{"formula": "Pd5Ni2", "sg": "I4/mmm", "xc": "DFT (PBEsol)", "magnetic moment [μB/formula unit]": 2.69}
{"formula": "cubic Ca2Ni21B6", "sg": "Fm-3m", "xc": "r2SCAN meta-GGA", "magnetic moment [μB/formula unit]": 0.00}
{"formula": "orthorhombic Cu2ZnTi2Ta2O12", "sg": "P222", "xc": "r²SCAN+U", "remark": "the magnetic order is undecided", "magnetic moment [μB/formula unit]": 0.00}
{"formula": "cubic CeB6", "sg": "Pm-3m", "xc": "HSE06+D3", "remark": "in its own antiferromagnetic order", "magnetic moment [μB/formula unit]": 0.00}
{"formula": "monoclinic W2VN3", "sg": "C2/m", "xc": "LDA (VWN)", "magnetic moment [μB/formula unit]": 0.00}
{"formula": "tetragonal Sc2Ti2MoIn", "sg": "P4/mmm", "xc": "DFT (PBEsol)", "magnetic moment [μB/formula unit]": 0.00}
{"formula": "tetragonal Na2Ga3", "sg": "I4/mmm", "xc": "r²SCAN+rVV10", "magnetic moment [μB/formula unit]": 0.00}
{"formula": "Zr5FeSn3", "sg": "P63/mcm", "xc": "r2SCAN meta-GGA", "magnetic moment [μB/formula unit]": 1.14}
{"formula": "MgPdWO6", "sg": "P312", "xc": "r2SCAN meta-GGA", "magnetic moment [μB/formula unit]": 0.00}
{"formula": "monoclinic Fe2CoPd", "sg": "P2/m", "xc": "DFT (PBEsol)", "remark": "another spin order may be lower", "magnetic moment [μB/formula unit]": 7.51}
{"formula": "hexagonal Ti4GaAlN2", "sg": "P-6m2", "xc": "r2SCAN meta-GGA", "magnetic moment [μB/formula unit]": 0.00}
{"formula": "Tb2ThNi2", "sg": "C2/m", "xc": "r2SCAN meta-GGA", "remark": "4f moments left out", "magnetic moment [μB/formula unit]": 0.57}
{"formula": "tetragonal MgGdPtGe2", "sg": "I-4m2", "xc": "r2SCAN meta-GGA", "remark": "another spin order may be lower", "magnetic moment [μB/formula unit]": 7.05}
{"formula": "orthorhombic V12MnAl3", "sg": "Pmmm", "xc": "r2SCAN meta-GGA", "magnetic moment [μB/formula unit]": 3.69}
{"formula": "triclinic Ag2Cu(NO3)4", "sg": "P-1", "xc": "r2SCAN meta-GGA", "magnetic moment [μB/formula unit]": 1.00}
{"formula": "monoclinic Fe2Pd2Ni3", "sg": "C2/m", "xc": "LDA+SOC", "magnetic moment [μB/formula unit]": 7.93}